DFT results

| compound | symmetry | method | result |
|---|---|---|---|
| ScInN2 | R-3m | PET-OMAD-S+D3(BJ) (machine-learned potential) | cell volume (hexagonal axes) 138.7 Å³; number of atoms in the cell 12; volume per atom 11.56 Å³ |
| zinc-blende CdO | - | r²SCAN | unit cell volume (8 atoms) 132.2 Å³ |
| orthorhombic Ba4Au2CuAgAs4 | Imm2 | PET-MAD-S 1.6 (machine-learned potential) | unit cell volume 647.8 Å³; number of formula units Z 2; volume per atom 26.99 Å³ |
| orthorhombic C10H8N2O5 | Ima2 | r2SCAN+rVV10 | volume of the conventional unit cell 946.0 Å³; number of atoms in the cell 100; volume per atom 9.460 Å³ |
| monoclinic Cu2MnSiSSe3 | Cm | r²SCAN | cell volume (Z = 2) 332.4 Å³ |
| W6B | Cmcm | r²SCAN | unit cell volume 2005 Å³; number of atoms in the cell 140; volume per atom 14.32 Å³ |
| monoclinic Mg2Bi2O7 | C2/m | LAK | unit cell volume (22 atoms) 329.1 Å³; volume per atom 14.96 Å³ |
| Hf3VFe2Si6 | Immm | GGA-PBE | unit cell volume (48 atoms) 696.0 Å³; volume per atom 14.50 Å³ |